Calculated properties

Formula	Space group	Case	Theory	Remark	Result
trigonal BaMg2Bi2	P-3m1	Bi_i	DFT-HSE06	further charges may be stable	(3+/2+) defect level above the top of the valence band 0.17 eV; (3+/2+) defect level below the bottom of the conduction band 0.96 eV; (2+/+) defect level above the top of the valence band 0.31 eV; (2+/+) defect level below the bottom of the conduction band 0.81 eV; (+/0) defect level above the top of the valence band 0.78 eV; (+/0) defect level below the bottom of the conduction band 0.34 eV
Sr2NdTaO6	P21/c	interstitial H	r2SCAN with HSE06 band edges	4f levels left out	(+/-) defect level above the top of the valence band 4.03 eV; (+/-) defect level below the bottom of the conduction band 1.24 eV
SrBe2N2	I4/mcm	S on N's site	r2SCAN with HSE06 band edges	-	(+/0) defect level above the top of the valence band 3.02 eV; (+/0) defect level below the bottom of the conduction band 0.04 eV
HfZrO4	Pc	(F_O–Ta_Hf) defect complex, ordered arrangement of the alloy atoms	PBE0	-	(2+/+) defect level above the top of the valence band 4.82 eV; (+/2-) defect level above the top of the valence band 5.29 eV